compound & space group & method & zinc electric field gradient (V$_{zz}$) [×10²¹ V/m²] & quadrupole asymmetry parameter for zinc & unsigned quadrupole coupling constant (QCC) of Zn [MHz] & highest pure quadrupole resonance frequency of zinc [MHz] & iron electric field gradient (V$_{zz}$) [×10²¹ V/m²] & quadrupole asymmetry parameter for iron \\
\hline
K3ZnFe2F9 & C2 & r²SCAN+U & -0.72 & 0.17 & 2.13 & 0.634 & 18.4 & 0.04 \\